First-principles data

| crystal | space group | theory | remark | result |
|---|---|---|---|---|
| tetragonal CuNb2Sb3 | P-4m2 | r²SCAN+SOC | - | unit-cell volume (6 atoms) 119.0 Å³ |
| monoclinic Ga2Al2GeO8 | C2/m | r²SCAN | - | unit cell volume 266.5 Å³; number of formula units Z 2 |
| Ca2TaRu2 | I4/mmm | r²SCAN | - | volume of the unit cell 212.9 Å³; number of atoms in the cell 10 |
| orthorhombic CuMgFeO4 | Imma | r²SCAN+U | - | volume of the conventional unit cell 295.1 Å³; number of atoms in the cell 28 |
| cubic CoBe | Pm-3m | r²SCAN | - | conventional cell volume 17.04 Å³; number of formula units Z 1 |
| tetragonal CsTl2NbTe4 | I-42m | HSE | - | unit cell volume 661.8 Å³; number of atoms in the cell 16; volume per atom 41.36 Å³ |
| rhombohedral Cs2Mn2O3N | R3 | r²SCAN+rVV10 | - | volume of the unit cell (hexagonal axes) 428.2 Å³; number of formula units Z 3; volume per atom 17.84 Å³ |
| orthorhombic Ta3SiC | Cmcm | r²SCAN | - | cell volume (20 atoms) 283.0 Å³ |
| tetragonal V3Mo2 | I4/mmm | r²SCAN | - | unit-cell volume 140.8 Å³; number of atoms in the cell 10 |
| tetragonal ZrTaSi | I4/mmm | GGA-PBEsol | - | volume of the unit cell 212.8 Å³; number of atoms in the cell 12 |
| orthorhombic ZrS2 | Pca2_1 | r²SCAN | - | cell volume V (12 atoms) 242.4 Å³ |
| NiCu4P2 | Pbcm | r²SCAN+rVV10 | - | volume of the unit cell 331.5 Å³; number of atoms in the cell 28 |
| rhombohedral Fe2RhSi | R-3m | r²SCAN | - | volume of the unit cell (hexagonal axes, 24 atoms) 288.2 Å³ |
| monoclinic SbNS2F6 | C2/m | r²SCAN+D3(BJ) | doubtful: two programs disagree under rev-vdW-DF2 | volume of the conventional unit cell (Z = 2) 321.2 Å³ |
| cubic Li2ScInI6 | Fm-3m | PET-OMat-S (machine-learned potential) | - | unit-cell volume 1862 Å³; number of formula units Z 4 |
| tetragonal Ge2SnTiO6 | P4/mmm | MACE-MPA-0 (machine-learned potential) | - | cell volume V (Z = 1) 125.2 Å³ |
| monoclinic AgBi2F8 | C2/m | GGA-PBEsol | - | unit-cell volume 297.9 Å³; number of atoms in the cell 22; volume per atom 13.54 Å³ |
| tetragonal ordered Ta0.5Nb1.5MnIn | I4/mmm | MACE-MPA-0 (machine-learned potential) | - | unit cell volume 554.4 Å³; number of atoms in the cell 32; volume per atom 17.32 Å³ |
| fluorite-type CoSi2 | Fm-3m | DFT-LDA | - | volume of the unit cell (12 atoms) 147.8 Å³ |
| cubic Mg6CoO8 | Fm-3m | r²SCAN+U | - | unit cell volume 579.6 Å³; number of formula units Z 4 |
| tetragonal CaCdO2 | P4/mmm | r²SCAN | - | unit cell volume (4 atoms) 53.36 Å³ |
| tetragonal BaMgAs | P4/nmm | GGA-PBE | - | unit cell volume (6 atoms) 198.2 Å³ |
| rhombohedral Ti3ON | R3m | r²SCAN | - | unit cell volume (hexagonal axes, 15 atoms) 167.6 Å³; volume per atom 11.17 Å³ |
| trigonal HfSiC2 | P3m1 | PET-OMat-S (machine-learned potential) | - | volume of the conventional unit cell (4 atoms) 53.35 Å³ |
| CaSiB2O6 | I-42d | GGA-PBE | - | unit cell volume (Z = 4) 442.4 Å³ |
| hexagonal CaMgPt | P-62m | r²SCAN | - | unit cell volume 194.0 Å³; number of formula units Z 3; volume per atom 21.56 Å³ |
| trigonal Ag9InSnBi | P3m1 | AM05 | - | unit cell volume (12 atoms) 226.0 Å³; volume per atom 18.83 Å³ |
| tetragonal YZrTe | I4/mmm | r²SCAN+rVV10 | - | volume of the conventional unit cell 296.5 Å³; number of formula units Z 4 |
| tetragonal Pb2Sn2S3Se | P4mm | HSE | - | unit cell volume 213.3 Å³; number of formula units Z 1 |
| Sr2GaPaO6 | P21/c | r²SCAN | - | volume of the unit cell 275.2 Å³; number of atoms in the cell 20; volume per atom 13.76 Å³ |
| La2Ir | Pnnm | BLYP | - | unit cell volume 210.7 Å³; number of atoms in the cell 6; volume per atom 35.12 Å³ |
| delafossite CuAlO2 | R-3m | GGA-PBEsol | - | unit-cell volume (hexagonal axes) 119.0 Å³; number of formula units Z 3; volume per atom 9.913 Å³ |